| Formula | Symmetry | Functional | Result |
|---|---|---|---|
| cubic BAs | - | DFT-r2SCAN | volume of the unit cell 109.5 Å³; number of atoms in the cell 8 |
| BaPt3ZnSi4 | Cmcm | DFT-PBEsol | cell volume V (36 atoms) 635.4 Å³ |
| wurtzite GaAs | P63mc | DFT-PBEsol | unit cell volume 90.65 Å³; number of atoms in the cell 4; volume per atom 22.66 Å³ |
| MgBe3GeB3P3O18 | P-6c2 | DFT-HSE06 | volume of the unit cell 594.5 Å³; number of atoms in the cell 58 |
| Ag2ZnSnS3 | P21 | r²SCAN+rVV10 | unit cell volume (Z = 2) 301.1 Å³ |
| CaGe(BO3)2 | R-3c | DFT-r2SCAN | unit-cell volume (hexagonal axes) 603.0 Å³; number of atoms in the cell 60; volume per atom 10.05 Å³ |
| SrRhBi | P21/c | r²SCAN+rVV10 | unit-cell volume 325.7 Å³; number of atoms in the cell 12 |
| Zn3CSe | Pmmm | MACE-MPA-0 (machine-learned potential) | cell volume 86.05 Å³; number of formula units Z 1 |
| Rh3Ga2Al | P4/mmm | BEEF-vdW | unit cell volume (6 atoms) 83.74 Å³; volume per atom 13.96 Å³ |
| TaZr2Se6 | P-3m1 | r²SCAN+rVV10 | cell volume V (Z = 1) 219.1 Å³ |
| Mn2FeNiAl4 | C2/m | DFT-r2SCAN | unit cell volume 208.6 Å³; number of formula units Z 2 |
| Cu6SnO8 | Fm-3m | r²SCAN+U+rVV10 | unit cell volume (Z = 4) 763.8 Å³ |
| PbSe4 | P212121 | r²SCAN+rVV10 | cell volume (20 atoms) 566.0 Å³ |
| Nb6WC2P5 | P3m1 | DFT-PBEsol | unit cell volume 197.3 Å³; number of atoms in the cell 14 |
| L12 ScIr3 | - | DFT-r2SCAN | conventional cell volume (Z = 1) 60.16 Å³ |
| ScAlO3 | R-3 | DFT-r2SCAN | volume of the unit cell (hexagonal axes, Z = 6) 302.1 Å³; volume per atom 10.07 Å³ |
| Hg4SeTe3 | P3m1 | DFT-r2SCAN | conventional cell volume 273.0 Å³; number of formula units Z 1 |
| GaP | P42/mnm | DFT (LDA) | unit-cell volume 166.5 Å³; number of formula units Z 4 |
| Ca3Al2Se6 | R3 | DFT-r2SCAN | conventional cell volume (hexagonal axes, Z = 3) 940.0 Å³ |
| Zn3Ga2GeO8 | Cm | DFT-PBE | cell volume (28 atoms) 313.2 Å³ |
| CuAu7Ag2 | C2 | BEEF-vdW | unit cell volume 360.6 Å³; number of formula units Z 2 |
| SrCaSn2O6 | P4/mmm | DFT-HSE06 | conventional cell volume (10 atoms) 131.7 Å³ |
| DyCuAl | P-62m | DFT-r2SCAN | volume of the unit cell (Z = 3) 169.1 Å³ |
| BiSnSbO6 | P-31c | DFT-r2SCAN | conventional cell volume (Z = 2) 246.8 Å³ |